First-principles data

| Formula | Symmetry | Theory | Remark | Result |
|---|---|---|---|---|
| Rb2PtCl6(110)/KNdTe2(10-14) heterointerface | - | r²SCAN+rVV10 with HSE06 band edges | 4f levels left out | valence offset (film less substrate) -2.86 eV; conduction offset (film less substrate) -1.44 eV |
| hexagonal perovskite NiBaO3 | - | HSE06+BSE | - | energy of the lowest bright exciton 2.750 eV |
| Ag4Si2TeSe5 | No. 8 | PET-MAD-S 1.6 (machine-learned potential) | - | formation energy -0.27 eV/atom |
| ZrY4N5 | No. 87 | DFT (r2SCAN) | metallic, and in good metals electrons carry most of the heat | electronic thermal conductivity by Wiedemann Franz at 300 K 32 W/(m K); bulk over shear modulus 1.34; longitudinal sound speed 7.79 km/s; transverse sound speed 4.76 km/s; mean sound speed 5.26 km/s; Debye temperature 649 K; minimum lattice thermal conductivity 1.7 W/(m K) |